Computed values

According to learned potential, on a structure that it relaxed and DFT didn't, the L10 VRh(1 0 1) surface has a hydrogen adatom adsorption energy Ead predicted by an ML potential on its own relaxed structure of -0.84 eV, a nitrogen adatom adsorption energy Ead predicted by an ML potential on its own relaxed structure of -1.32 eV and a ΔE_ads(H*) − ΔE_ads(N*) (MLFF energies, MLFF-optimised structures) of 0.47 eV. According to learned potential, on a structure that it relaxed and DFT didn't, the Be2 Cu2 Rh1(0 1 0) surface (space group Cmmm, No. 65) has a hydrogen adatom adsorption energy Ead predicted by an ML potential on its own relaxed structure of -0.66 eV, a nitrogen adatom adsorption energy Ead predicted by an ML potential on its own relaxed structure of -1.31 eV and a ΔE_ads(H*) − ΔE_ads(N*) (MLFF energies, MLFF-optimised structures) of 0.65 eV.